r2SCAN predicts that triclinic RbVMoO<sub>6</sub> (space group P1) has a unit cell volume of 528.5 Å³ and a number of atoms in the cell of 36.
r2SCAN+rVV10 gives tetragonal magnesium silicon nitride (MgSiN<sub>2</sub>) (space group P4<sub>1</sub>2<sub>1</sub>2) a unit cell volume (16 atoms) of 172.8 Å³ and a volume per atom of 10.80 Å³.
r2SCAN predicts that monoclinic PtGe<sub>3</sub> (space group C2/m) has a unit cell volume (160 atoms) of 3126 Å³.
PBEsol gives tetragonal nickel (Ni) (space group I4/mmm) a unit cell volume of 20.97 Å³ and a number of atoms in the cell of 2.
PET-MAD-S 1.6 (machine-learned potential) predicts that CuAlW2O8 (space group C2/c) has a unit cell volume of 499.6 Å³ and a number of formula units Z of 4.
r2SCAN gives rhombohedral Y<sub>2</sub>HfNi<sub>9</sub> (space group R-3m) a unit cell volume (hexagonal axes, Z = 3) of 491.4 Å³.
r2SCAN predicts that Ba4MgAu5 (space group P21/m) has a unit cell volume (20 atoms) of 625.8 Å³ and a volume per atom of 31.29 Å³.
r2SCAN predicts that orthorhombic Ba<sub>2</sub>PdAu (space group Pmn2<sub>1</sub>) has a unit cell volume of 257.5 Å³ and a number of formula units Z of 2.
PBEsol predicts that tetragonal LaZn<sub>2</sub>SnAs (space group P4/nmm) has a unit cell volume (Z = 2) of 215.2 Å³ and a volume per atom of 21.52 Å³.
r2SCAN gives rhombohedral CaAg<sub>9</sub>In<sub>2</sub> (space group R-3m) a unit cell volume (hexagonal axes) of 729.0 Å³ and a number of formula units Z of 3.
r2SCAN+D4 predicts that trigonal Sb<sub>6</sub>Te<sub>7</sub>Se<sub>2</sub> (space group P-3m1) has a unit cell volume of 475.2 Å³, a number of formula units Z of 1 and a volume per atom of 31.68 Å³.
PBEsol gives orthorhombic ordered Hf<sub>0.5</sub>Ti<sub>0.5</sub>O<sub>2</sub> (space group Pmn2<sub>1</sub>) a unit cell volume (12 atoms) of 111.4 Å³ and a volume per atom of 9.280 Å³.
PBE gives orthorhombic PtNiGe<sub>2</sub> (space group Pmn2<sub>1</sub>) a unit cell volume (8 atoms) of 124.8 Å³.
r2SCAN predicts that A15 V<sub>3</sub>Pt has a unit cell volume (Z = 2) of 109.8 Å³.
PBEsol predicts that tetragonal LaAl<sub>4</sub> (space group I4/mmm) has a unit cell volume (Z = 2) of 207.6 Å³.
PBE predicts that Na2TlIn (space group F-43m) has a unit cell volume of 434.0 Å³, a number of formula units Z of 4 and a volume per atom of 27.12 Å³.
SevenNet-0+D3(BJ) (machine-learned potential) predicts that rhombohedral CdGa<sub>2</sub>AsPO<sub>7</sub> (space group R3) has a unit cell volume (hexagonal axes, Z = 3) of 528.6 Å³ and a volume per atom of 14.68 Å³.
HSEsol gives tetragonal Pb<sub>31</sub>PtSe<sub>32</sub> (space group P4/mmm) a unit cell volume of 1802 Å³, a number of formula units Z of 1 and a volume per atom of 28.15 Å³.
MACE-MPA-0 (machine-learned potential) predicts that monoclinic Zn<sub>2</sub>MoO<sub>4</sub> (space group C2/c) has a unit cell volume (Z = 4) of 406.7 Å³.
r2SCAN gives orthorhombic YScNi<sub>2</sub>P<sub>2</sub> (space group Pmn2<sub>1</sub>) a unit cell volume of 180.4 Å³ and a number of atoms in the cell of 12.
r2SCAN+rVV10 predicts that orthorhombic Y<sub>3</sub>Sb<sub>2</sub>Se (space group Immm) has a unit cell volume (12 atoms) of 331.4 Å³ and a volume per atom of 27.62 Å³.
HSE06+D3 predicts that monoclinic Al<sub>2</sub>InGaSe<sub>2</sub>S<sub>2</sub> (space group Cm) has a unit cell volume of 410.1 Å³ and a number of formula units Z of 2.
r2SCAN predicts that monoclinic Dy<sub>5</sub>Tc<sub>2</sub>O<sub>12</sub> (space group C2/m) has a unit cell volume (38 atoms) of 493.6 Å³ and a volume per atom of 12.99 Å³.
r2SCAN+rVV10 predicts that trigonal NaCuMnTe<sub>2</sub> (space group P3m1) has a unit cell volume of 124.2 Å³ and a number of formula units Z of 1.